Calculated properties

Ta2O3(TeO3)2 (P21/c), point defect O_i, at the allowed chemical potentials that minimize its formation energy | r2SCAN with HSE06 band edges (remark: further charges may be stable) | formation energy with Fermi level at valence band top (charge 0): 2.83 eV | formation energy with Fermi level at valence band top (charge -2): 6.77 eV
magnesium cadmium telluride (MgCd7Te8) (F-43m), point defect Cd_Te, Wyckoff position 16e (0.62, 0.62, 0.62), at the chemical potential limit most favorable to the defect | r2SCAN+rVV10 with HSE06 band edges | formation energy with Fermi level at valence band top (charge +2): 0.22 eV | formation energy with Fermi level at valence band top (charge +1): 1.17 eV | formation energy with Fermi level at valence band top (charge 0): 2.15 eV | formation energy with Fermi level at valence band top (charge -1): 3.75 eV | formation energy with Fermi level at valence band top (charge -2): 5.77 eV
calcium copper zinc arsenide (Ca3Cu2Zn2As4) (P-3m1), point defect V_Cu, at the allowed chemical potentials that minimize its formation energy | r2SCAN with HSE06 band edges (remark: Its formation energy is below zero at every Fermi level, so either the crystal takes up this defect in bulk, or a competing phase that would limit it isn't listed) | formation energy with Fermi level at valence band top (charge 0): -0.11 eV | formation energy with Fermi level at valence band top (charge -1): -0.10 eV
potassium uranium oxide (K2UO4) (I4/mmm), point defect Ba_K, at the allowed chemical potentials that minimize its formation energy | r2SCAN with HSE06 band edges (remark: further charges may be stable) | formation energy with Fermi level at valence band top (charge +1): -2.63 eV
Ca2BiO2(AsO4) (Cmc21), Ca vacancy, in the growth that favours it most | r2SCAN with HSE06 band edges | formation energy with Fermi level at valence band top (charge +2): 2.31 eV | formation energy with Fermi level at valence band top (charge +1): 2.87 eV | formation energy with Fermi level at valence band top (charge -1): 4.21 eV | formation energy with Fermi level at valence band top (charge -2): 5.64 eV
copper zirconium telluride (Cu2ZrTe3) (C2/m), point defect Al_Zr, at the allowed chemical potentials that minimize its formation energy | r2SCAN+rVV10 with HSE06 band edges | formation energy with Fermi level at valence band top (charge 0): 0.61 eV | formation energy with Fermi level at valence band top (charge -1): 0.63 eV
CaZr2TeO8 (Cmmm), point defect Li_Ca, at the allowed chemical potentials that minimize its formation energy | r2SCAN with HSE06 band edges | formation energy with Fermi level at valence band top (charge +1): 1.21 eV | formation energy with Fermi level at valence band top (charge 0): 1.69 eV | formation energy with Fermi level at valence band top (charge -1): 2.50 eV
strontium titanium oxide (SrTiO3) (R-3c), point defect V_Sr, at the allowed chemical potentials that minimize its formation energy | r2SCAN with HSE06 band edges (remark: further charges may be stable; By its imaginary polar vibration the perfect crystal would distort at 0 K, and these numbers are for the undistorted form) | formation energy with Fermi level at valence band top (charge +2): 2.53 eV | formation energy with Fermi level at valence band top (charge +1): 3.10 eV | formation energy with Fermi level at valence band top (charge 0): 3.90 eV | formation energy with Fermi level at valence band top (charge -2): 4.61 eV
yttrium bismuth oxide (Y3BiO3) (C2/m), point defect H_i, at the allowed chemical potentials that minimize its formation energy | r2SCAN with HSE06 band edges (remark: further charges may be stable) | formation energy with Fermi level at valence band top (charge -1): 0.10 eV
wurtz-stannite Ag2ZnSiS4, point defect Al_Zn, at the allowed chemical potentials that minimize its formation energy | r2SCAN with HSE06 band edges (remark: further charges may be stable) | formation energy with Fermi level at valence band top (charge +1): -0.43 eV | formation energy with Fermi level at valence band top (charge -1): 4.45 eV
Cd3ZnTe4 (P-43m), Zn vacancy, in the growth that favours it most | r2SCAN+rVV10 with HSE06 band edges (remark: further charges may be stable) | formation energy with Fermi level at valence band top (charge +2): 1.83 eV | formation energy with Fermi level at valence band top (charge -2): 2.61 eV
barium bismuth oxide (Ba2Bi2O7) (Imma), point defect V_Bi, defect at 4d (0.25, 0.25, 0.75), referenced to the host's decomposition phases | r2SCAN with HSE06 band edges (remark: further charges may be stable) | formation energy with Fermi level at valence band top (charge +3): -0.12 eV | formation energy with Fermi level at valence band top (charge +2): 1.21 eV | formation energy with Fermi level at valence band top (charge +1): 2.63 eV
strontium magnesium silicide (SrMgSi) (Pnma), point defect V_Sr, at the allowed chemical potentials that minimize its formation energy | r2SCAN with HSE06 band edges | formation energy with Fermi level at valence band top (charge 0): 1.93 eV | formation energy with Fermi level at valence band top (charge -1): 1.94 eV | formation energy with Fermi level at valence band top (charge -2): 1.97 eV
Ba2HfTiO6 (P4mm), Hf on Ba's site, in the growth that favours it most | r2SCAN with HSE06 band edges (remark: further charges may be stable) | formation energy with Fermi level at valence band top (charge +2): -4.21 eV
magnesium tin selenide (Mg4SnSe6) (Cc), point defect N_Se, lattice site 4a (0.34 0.22 0.54), growth environment most favourable for its incorporation | r2SCAN+rVV10 with HSE06 band edges | formation energy with Fermi level at valence band top (charge +1): 2.14 eV | formation energy with Fermi level at valence band top (charge 0): 2.88 eV | formation energy with Fermi level at valence band top (charge -1): 3.76 eV
K2ZrGe2O7 (C2/c), point defect Zr_K, at the allowed chemical potentials that minimize its formation energy | r2SCAN with HSE06 band edges | formation energy with Fermi level at valence band top (charge +3): -5.49 eV | formation energy with Fermi level at valence band top (charge +2): -1.93 eV | formation energy with Fermi level at valence band top (charge +1): -0.07 eV | formation energy with Fermi level at valence band top (charge 0): 4.97 eV | formation energy with Fermi level at valence band top (charge -1): 9.19 eV | formation energy with Fermi level at valence band top (charge -2): 13.81 eV
Al2AsP (P-4m2), point defect P_As, at the allowed chemical potentials that minimize its formation energy | r2SCAN with HSE06 band edges | formation energy with Fermi level at valence band top (charge 0): -0.03 eV
indium gallium arsenide (InGa7As8) (F-43m), point defect C_As, Wyckoff position 16e (0.13, 0.13, 0.13), at the chemical potential limit most favorable to the defect | r2SCAN with HSE06 band edges | formation energy with Fermi level at valence band top (charge 0): 2.18 eV | formation energy with Fermi level at valence band top (charge -1): 2.21 eV
AgCuCdSiTe4 (I-4), point defect V_Te, at the allowed chemical potentials that minimize its formation energy | r2SCAN+rVV10 with HSE06 band edges | formation energy with Fermi level at valence band top (charge 0): 2.08 eV | formation energy with Fermi level at valence band top (charge -1): 2.99 eV | formation energy with Fermi level at valence band top (charge -2): 4.07 eV
strontium silver phosphide (SrAgP) (P63/mmc), point defect Ag_Sr, at the allowed chemical potentials that minimize its formation energy | r2SCAN with HSE06 band edges (remark: further charges may be stable) | formation energy with Fermi level at valence band top (charge -1): 1.12 eV | formation energy with Fermi level at valence band top (charge -3): 3.17 eV
Na2Ba2UO2S4 (P-1), Ho on Na's site, in the growth that favours it most | r2SCAN with HSE06 band edges (remark: further charges may be stable) | formation energy with Fermi level at valence band top (charge +2): -2.09 eV | formation energy with Fermi level at valence band top (charge +1): -1.00 eV
RbBSe3 (P21/c), Cl on Se's site, site 4e at 0.04 0.69 0.86, in the growth that favours it most | r2SCAN+rVV10 with HSE06 band edges | formation energy with Fermi level at valence band top (charge +1): 0.58 eV | formation energy with Fermi level at valence band top (charge 0): 1.40 eV | formation energy with Fermi level at valence band top (charge -1): 2.74 eV
magnesium mercury telluride (MgHgTe2) (I-42d), point defect Mg_Hg, at the allowed chemical potentials that minimize its formation energy | r2SCAN+rVV10 with HSE06 band edges | formation energy with Fermi level at valence band top (charge +2): 0.84 eV | formation energy with Fermi level at valence band top (charge 0): -0.03 eV
wurtzite ZnS, point defect N_S, at the allowed chemical potentials that minimize its formation energy | r2SCAN with HSE06 band edges (remark: further charges may be stable) | formation energy with Fermi level at valence band top (charge +1): 2.89 eV | formation energy with Fermi level at valence band top (charge -1): 3.20 eV